First-principles data

MACE-MPA-0 (machine-learned potential) predicts that La2Si3 (Imm2) has a volume of the unit cell (Z = 2) of 248.4 Å³. GFN1-xTB (tight binding) gives BC8 Si a volume of the unit cell (16 atoms) of 322.8 Å³. r²SCAN+rVV10 gives BaAgTeF (P4/nmm) a volume of the unit cell of 195.8 Å³, a number of atoms in the cell of 8 and a volume per atom of 24.47 Å³. HSEsol gives Nb7FeLi24O32 (R3m) a conventional cell volume (hexagonal axes, Z = 3) of 1705 Å³ and a volume per atom of 8.880 Å³. r2SCAN predicts that Cu2Fe5Cr (I4/mmm) (remark: doubtful) has a unit-cell volume of 192.5 Å³ and a number of atoms in the cell of 16. r2SCAN predicts that IrPdO4 (I41md) has a unit cell volume (24 atoms) of 258.0 Å³ and a volume per atom of 10.75 Å³. r2SCAN gives Ga7B3 (P-3) a unit cell volume (Z = 8) of 1194 Å³ and a volume per atom of 14.93 Å³. r2SCAN gives PdTcSc2 (P4/mmm) a unit-cell volume of 69.16 Å³ and a number of formula units Z of 1. r2SCAN predicts that K5La4Si4O16F (I-4) has a cell volume (60 atoms) of 867.0 Å³. PBEsol gives IrMnCrSi (F-43m) (remark: doubtful) a unit cell volume of 195.4 Å³ and a number of formula units Z of 4. r2SCAN gives PtPd2Ca8 (Cm) a conventional cell volume of 677.6 Å³ and a number of formula units Z of 2. r²SCAN+rVV10 predicts that Ca4AsTe2Cl (P2/m) has a unit cell volume of 230.9 Å³ and a number of formula units Z of 1. r²SCAN+D3(BJ)-ATM predicts that Sn2InAu (P4mm) has a unit-cell volume of 93.88 Å³, a number of atoms in the cell of 4 and a volume per atom of 23.47 Å³. PBEsol gives CuPt-type GaInAs2 a cell volume V (hexagonal axes) of 306.4 Å³ and a number of formula units Z of 3. SevenNet-l3i5 (machine-learned potential) predicts that RuCo5Cu (P-6m2) has a conventional cell volume of 163.3 Å³ and a number of formula units Z of 2. PBEsol gives ordered Ag2Si0.5Ge0.5SeTe2 (Cm) a cell volume V (24 atoms) of 670.0 Å³. PET-OMat-S (machine-learned potential) predicts that MnK2I6 (Fm-3m) has a unit-cell volume of 1460 Å³ and a number of formula units Z of 4. SevenNet-l3i5 (machine-learned potential) predicts that HfZr2N3 (C2/c) has a cell volume V (24 atoms) of 289.4 Å³ and a volume per atom of 12.06 Å³. r2SCAN predicts that ZrCuAu (I4mm) has a unit cell volume of 102.7 Å³ and a number of formula units Z of 2. PBE+U gives FeMn2K5O6 (I-42d) a volume of the unit cell of 1073 Å³, a number of formula units Z of 4 and a volume per atom of 19.16 Å³. LDA gives Li2SO3 (Cc) a unit-cell volume of 240.1 Å³, a number of formula units Z of 4 and a volume per atom of 10.00 Å³. r²SCAN+SOC predicts that ordered Ba0.5Sr0.5 (Fd-3m) has a cell volume V of 961.8 Å³ and a number of atoms in the cell of 16. HSE06 predicts that Li2Ga2SeTe3 (C2) has a unit cell volume of 451.1 Å³ and a number of formula units Z of 2. PBEsol predicts that Be4MgSSe4 (Imm2) has a volume of the conventional unit cell of 358.1 Å³ and a number of atoms in the cell of 20.